Computed values

* Cs4Cl3Br (Pm-3m), neutral Cl vacancy, 32-atom cell, from the pure elements: PET-OMat-S (machine-learned potential) energy of formation 4.1 eV
* orthorhombic BaPd(111) on monoclinic Ir₄Si₅(001): r²SCAN+rVV10 work of separation 2.24 J/m², shortest nearest-neighbor distance across the interface 2.32 Å, contact potential across the interface -1.76 eV